Computed values

At the HSE06 level, BaIn2 in P6_3/mmc, no. 194 shows a cell volume of 197.8 Å³, a number of formula units Z of 2 and a volume per atom of 32.97 Å³.

At the PBEsol level, WCo5 in Cmmm shows a cell volume (Z = 2) of 130.9 Å³.

At the r2SCAN+rVV10 level, In2Te5 in C2/m shows a cell volume of 485.4 Å³ and a number of atoms in the cell of 14.

According to r²SCAN, Hf3Zr2Pb2B8 in P-6m2, no. 187 has a cell volume (Z = 1) of 197.0 Å³ and a volume per atom of 13.13 Å³.